Computed values

r²SCAN+rVV10 predicts that SnGeTe₂ [#160] (at 300 K) has a frequency ω at which the normalized cumulative κ_L reaches 50% of 40 cm-1 and a frequency ω at which the normalized cumulative κ_L reaches 90% of 68 cm-1.
r²SCAN gives AgRhSnS₄ [#74] (at 300 K) a frequency ω at which the normalized cumulative κ_L reaches 50% of 38 cm-1 and a frequency ω at which the normalized cumulative κ_L reaches 90% of 128 cm-1.
r²SCAN+U gives SrLaCoO₄ [#107] (at 300 K) a frequency ω at which the normalized cumulative κ_L reaches 50% of 68 cm-1 and a frequency ω at which the normalized cumulative κ_L reaches 90% of 246 cm-1.
r²SCAN+U predicts that Ba₂CaCr₂O₆ [#139] (at 300 K) has a frequency ω at which the normalized cumulative κ_L reaches 50% of 70 cm-1 and a frequency ω at which the normalized cumulative κ_L reaches 90% of 269 cm-1.
r²SCAN predicts that Li3NbO4 [P2/c] (at 300 K) has a frequency ω at which the normalized cumulative κ_L reaches 50% of 71 cm-1 and a frequency ω at which the normalized cumulative κ_L reaches 90% of 309 cm-1.
r²SCAN gives kyanite (Al₂SiO₅) (at 300 K) a frequency ω at which the normalized cumulative κ_L reaches 50% of 119 cm-1 and a frequency ω at which the normalized cumulative κ_L reaches 90% of 238 cm-1.
r²SCAN predicts that L12 TiPt₃ [#221] (at 300 K) has a frequency ω at which the normalized cumulative κ_L reaches 50% of 82 cm-1 and a frequency ω at which the normalized cumulative κ_L reaches 90% of 194 cm-1.
r²SCAN+rVV10 gives InOBr [#59] (at 600 K) a frequency ω at which the normalized cumulative κ_L reaches 50% of 64 cm-1 and a frequency ω at which the normalized cumulative κ_L reaches 90% of 350 cm-1.